DFT results

| crystal | functional | calculated energy gap of TeO2 [eV] | calculated energy gap of antimonene [eV] |
|---|---|---|---|
| monolayer antimonene stacked on monolayer TeO2 | HSE06 with r2SCAN's spin-orbit shift | 3.665 | 1.466 |